Simulation summary

Compound, Space group, Functional, Remark, Result
B1 barium sulfide, -, DFT (PBE), -, cell volume V (8 atoms) 265.4 Å³; volume per atom 33.17 Å³
SrNiOTe, Cmcm, CHGNet 0.3.0 (machine-learned potential), doubtful: it relaxed to a cell whose proportions differ from the given one's by over 8%, unit cell volume 359.4 Å³; number of formula units Z 4
C15 CaAl2, Fd-3m, r2SCAN+rVV10, -, volume of the unit cell (Z = 8) 505.4 Å³
FeAgAl2, "C2/m, monoclinic", DFT (r2SCAN), -, conventional cell volume 231.2 Å³; number of formula units Z 4; volume per atom 14.45 Å³
Li2HgGeTe4, "I-42m, tetragonal", hybrid DFT (HSE06), -, conventional cell volume 496.5 Å³; number of formula units Z 2; volume per atom 31.03 Å³
CsBiN, C2/m, PET-OMat-S (machine-learned potential), doubtful: it relaxed to a cell whose proportions differ from the given one's by over 8%, unit-cell volume 509.3 Å³; number of atoms in the cell 12; volume per atom 42.44 Å³
CuInTeS, Cc, DFT (PBEsol), -, volume of the conventional unit cell (Z = 4) 395.9 Å³; volume per atom 24.74 Å³
LaClAt2, R3m, rev-vdW-DF2, -, unit cell volume (hexagonal axes) 468.3 Å³; number of formula units Z 3
Sc3TiIn4, "P4/mmm, tetragonal", DFT (r2SCAN), -, volume of the conventional unit cell (8 atoms) 171.8 Å³; volume per atom 21.47 Å³
MnAu3, "I4/mmm, tetragonal", DFT (r2SCAN), -, volume of the conventional unit cell (Z = 2) 135.6 Å³; volume per atom 16.95 Å³
K2SnGeF6, R3, rev-vdW-DF2, -, "unit-cell volume (hexagonal axes, 30 atoms) 669.9 Å³; volume per atom 22.33 Å³"
GaAlNP, "R3m, rhombohedral", PET-OMAD-S (machine-learned potential), -, unit-cell volume (hexagonal axes) 180.1 Å³; number of formula units Z 3; volume per atom 15.01 Å³
HfNbN2, P2/m, PET-MAD-S 1.6 (machine-learned potential), -, cell volume (Z = 1) 44.88 Å³; volume per atom 11.22 Å³
divanadium carbide (V2C), "Fd-3m, cubic", DFT (PBEsol), -, volume of the unit cell (48 atoms) 515.9 Å³
Ta4Al3, "P6/mmm, hexagonal", HSEsol, -, conventional cell volume (Z = 1) 113.7 Å³; volume per atom 16.25 Å³
tungsten trisulfide (WS3), "P6/mmm, hexagonal", r2SCAN+SOC, -, conventional cell volume (Z = 3) 330.7 Å³